First-principles data

| formula | symmetry | method | remark | result |
|---|---|---|---|---|
| InSc₂Y₃N₆ | Cm, No. 8 | DFT (PBE) | - | unit cell volume 323.1 Å³; number of atoms in the cell 24 |
| HfPd₃Cs₂Te₆ | R-3m, No. 166 | HSE06 hybrid DFT | - | volume of the unit cell (hexagonal axes) 1243 Å³; number of formula units Z 3 |
| VCu₂AuSe₄ | P-42m, No. 111 | PET-MAD-S 1.6 (machine-learned potential) | - | unit-cell volume 185.4 Å³; number of formula units Z 1 |
| TaMo7 | Immm | r2SCAN meta-GGA | - | unit-cell volume (16 atoms) 254.4 Å³ |
| ScSi₃C₃ | C2/m, No. 12 | r2SCAN meta-GGA | - | volume of the unit cell (28 atoms) 338.8 Å³; volume per atom 12.10 Å³ |
| SrAl2O4 | C2 | SevenNet-0+D3(BJ) (machine-learned potential) | - | unit cell volume 388.0 Å³; number of atoms in the cell 28; volume per atom 13.86 Å³ |
| face-centered cubic Au | - | DFT-LDA | - | conventional cell volume (4 atoms) 66.17 Å³ |
| SnAg₂Cu | C2/m, No. 12 | DFT (PBEsol) | - | cell volume (Z = 2) 134.5 Å³ |
| Sc₃AlO₆ | R3, No. 146 | PET-MAD-S 1.6 (machine-learned potential) | - | unit cell volume (hexagonal axes) 324.3 Å³; number of atoms in the cell 30; volume per atom 10.81 Å³ |
| GaNi₃Y₂Ge₄ | P-4m2, No. 115 | r2SCAN meta-GGA | - | cell volume V 163.3 Å³; number of atoms in the cell 10 |
| TlTcFe₂ | Cmcm, No. 63 | r2SCAN meta-GGA | - | conventional cell volume 529.3 Å³; number of formula units Z 8 |
| Y₂OBr₂ | C2/m, No. 12 | rVV10 | - | unit cell volume 515.3 Å³; number of atoms in the cell 20 |
| γ-FeLiO₂ | - | DFT (PBE) | not the ground state | unit-cell volume 136.5 Å³; number of atoms in the cell 16 |
| PdSb₂ | Fm-3m, No. 225 | HSEsol | - | volume of the unit cell 276.1 Å³; number of formula units Z 4; volume per atom 23.01 Å³ |
| GaAgCa₂ | Fm-3m, No. 225 | rev-vdW-DF2 | - | unit cell volume (16 atoms) 389.9 Å³ |
| Sr₂NF | Fd-3m, No. 227 | r2SCAN meta-GGA | - | cell volume V 1210 Å³; number of formula units Z 16; volume per atom 18.91 Å³ |
| Co₂O₃ | C2/m, No. 12 | r2SCAN+U | - | cell volume V (Z = 4) 197.6 Å³ |
| HoLiGe | P-62m, No. 189 | r2SCAN meta-GGA | - | unit-cell volume (9 atoms) 179.7 Å³ |
| W2C | Pnnm | mBEEF | - | unit-cell volume 72.93 Å³; number of atoms in the cell 6; volume per atom 12.16 Å³ |
| tetragonal CsN₃ | - | r2SCAN meta-GGA | - | unit-cell volume (16 atoms) 349.4 Å³ |
| Hg₂Cd₂SeTe₃ | Cm, No. 8 | DFT (PBE) | - | volume of the unit cell 559.5 Å³; number of formula units Z 2 |
| Fe5Pt2PdNi2 | Pmmm | DFT (PBEsol) | - | unit cell volume (Z = 1) 124.2 Å³ |
| In₂ZnCo₆Sc₃ | C2/m, No. 12 | BEEF-vdW | - | volume of the unit cell (Z = 2) 350.5 Å³ |
| SnSe | P-6m2, No. 187 | PET-OMat-S (machine-learned potential) | - | conventional cell volume (Z = 1) 56.31 Å³ |